crystal & space group & functional & remark & result \\
\hline
Si2As2O & No. 36 & DFT-PBEsol & - & unit cell volume (20 atoms) 395.0 Å³ \\
L12 AgPt3 & No. 221 & DFT-PBEsol & - & unit cell volume 61.23 Å³; number of formula units Z 1 \\
HoPtF7 & No. 14 & DFT (r2SCAN) & - & conventional cell volume (36 atoms) 495.0 Å³; volume per atom 13.75 Å³ \\
CaTh31 & No. 221 & DFT-PBEsol & - & volume of the unit cell 973.4 Å³; number of formula units Z 1; volume per atom 30.42 Å³ \\
Ta5W & No. 123 & DFT (r2SCAN) & - & volume of the unit cell 105.8 Å³; number of atoms in the cell 6 \\
HfCuGa & No. 187 & DFT-PBEsol & - & volume of the unit cell 94.65 Å³; number of formula units Z 2 \\
TiFeSn & No. 216 & DFT (r2SCAN) & - & conventional cell volume 225.0 Å³; number of formula units Z 4; volume per atom 18.75 Å³ \\
CoAs2 & Pnnm & optB88-vdW & - & unit-cell volume (Z = 2) 96.73 Å³ \\
Ge2InSb3Se8 & No. 21 & PET-OMat-S (machine-learned potential) & - & unit-cell volume (28 atoms) 739.8 Å³ \\
Ga3AlSeTe5 & No. 8 & DFT-PBEsol & - & unit cell volume (20 atoms) 598.8 Å³; volume per atom 29.94 Å³ \\
BaPdSe2 & No. 63 & DFT (r2SCAN) & - & conventional cell volume 460.2 Å³; number of formula units Z 4 \\
GdTi2Mn3 & P4/mmm & DFT (r2SCAN) & not the ground state; doubtful & unit cell volume 107.9 Å³; number of formula units Z 1 \\
Sr2MnP2O9 & P21/m & PBE+U & - & unit cell volume 368.2 Å³; number of formula units Z 2 \\
Ni4IrPdGe2 & No. 115 & DFT-PBEsol & - & cell volume (8 atoms) 97.30 Å³ \\
K10Pd5Cl24 & No. 123 & HSEsol & - & volume of the conventional unit cell (39 atoms) 1082 Å³; volume per atom 27.74 Å³ \\
AcNbO3 & Pm-3m & DFT (r2SCAN) & - & volume of the conventional unit cell (Z = 1) 69.45 Å³ \\